formula	symmetry	system	functional	result
Hf6FeGa2	P-62m	spin-restricted	r2SCAN	volumetric mass density 12.25 g/cm^3; E_coh 5.71 eV/atom; N(EF) 1.029 per eV per atom
NaScAs2O7	C2	-	r2SCAN	heavier-carrier mean m* 4.31 m_e; heavier-to-lighter carrier mean effective mass ratio 7.51